DFT results

Ag3 F8 Pu1 in C2/m
functional: r²SCAN
modulus of the Ag atomic spin moment with SO coupling: 0.20 μ_B
modulus of the Pu atomic spin moment with SO coupling: 3.38 μ_B

Br6 Ga1 K1 U1 in P-31c
functional: r2SCAN+U
modulus of the U atomic spin moment with SO coupling: 1.86 μ_B
net spin magnetisation including spin-orbit coupling: 1.90 μB per formula unit

Co5Pt7 in Cm
functional: r²SCAN
modulus of the Co atomic spin moment with SO coupling: 2.17 μ_B
net spin magnetisation including spin-orbit coupling: 12.43 μB per formula unit

Hf2MoMn3 in R-3m
functional: r²SCAN
modulus of the Hf atomic spin moment with SO coupling: 0.47 μ_B
modulus of the Mo atomic spin moment with SO coupling: 0.63 μ_B
modulus of the Mn atomic spin moment with SO coupling: 2.17 μ_B
net spin magnetisation including spin-orbit coupling: 3.98 μB per formula unit